DFT results

CsPdH3 in P63/mmc
functional: HSE06
cell volume per atom: 18.5 A^3/atom

cubic MgCd3Se4 in No. 215
functional: SCAN
cell volume per atom: 27.9 A^3/atom

rhombohedral Ti3MoC4 in No. 166
functional: GFN1-xTB (tight binding)
cell volume per atom: 10.0 A^3/atom

tetragonal CrRh in No. 123
functional: HSE06
cell volume per atom: 12.4 A^3/atom